{"compound": "Ir2CrGa", "space_group": "P4/mmm", "method": "r2SCAN", "states at Fermi level with spin-orbit coupling [per eV per atom]": 0.33}
{"compound": "NaAgFeBr4", "space_group": "P2/m", "method": "PBEsol", "energy of mixing from Ag2FeBr4 and Na2FeBr4 in the Cmmm structure [meV/atom]": 8.321, "Poisson's ratio (Hill average)": 0.318, "longitudinal speed of sound in a polycrystal [km/s]": 2.832, "transverse speed of sound in a polycrystal [km/s]": 1.462, "elastic Debye temperature [K]": 163.4}
{"compound": "omega-tungsten diboride", "system": "germanium incorporated on the tungsten sublattice, 1 in 16", "method": "optPBE-vdW", "remark": "doubtful: it includes the strain energy of another functional's geometry", "substitution energy [eV]": 4.11}
{"compound": "rhombohedral CaSc2PaS6", "space_group": "R3, #146", "method": "r2SCAN", "net magnetic moment [μB/atom]": 0.10}
{"compound": "hexagonal Yb2Cu4As3", "space_group": "P-62m, #189", "method": "r2SCAN", "mean Bader basin volume (Yb) [Å³]": 15.5, "mean Bader basin volume (Cu) [Å³]": 13.7, "mean Bader basin volume (As) [Å³]": 21.9}
{"compound": "NpO2(NO3)2·3H2O", "space_group": "P-1", "method": "r²SCAN+rVV10", "other spins edge below the valence band top [eV]": 1.02, "other spins edge above the conduction band bottom [eV]": 0.48}
{"compound": "rhombohedral SrNi(SeO4)2", "space_group": "R-3, #148", "method": "r²SCAN+U", "quadrupole coupling size (Ni) [MHz]": 2.70, "highest NQR line (Ni) [MHz]": 1.35, "field gradient Vzz (Se) [×10²¹ V/m²]": -1.15, "field gradient's asymmetry (Se)": 0.00}
{"compound": "ruthenium aluminide (110) coating on strontium hafnate (001) (orthorhombic perovskite structure)", "method": "r²SCAN+rVV10", "remark": "this method failed a lab check: a work of adhesion's change between two substrates", "work of separation [J/m²]": 1.47, "work of adhesion (at most twice the metal's surface energy) [J/m²]": 1.47, "contact angle [degrees]": 117}